CaMgAg in Cmcm by r2SCAN -> volume of the unit cell 299.4 Å³, number of atoms in the cell 12
orthorhombic SnO (tin(II) oxide) in Cmcm, No. 63 by optB86b-vdW -> conventional cell volume 170.7 Å³, number of atoms in the cell 8
orthorhombic CrRu6Ga5 in Cmmm, No. 65 by r2SCAN -> conventional cell volume 323.3 Å³, number of atoms in the cell 24
orthorhombic RbKTeO4 in Ama2, No. 40 by r2SCAN -> volume of the unit cell 584.1 Å³, number of formula units Z 4, volume per atom 20.86 Å³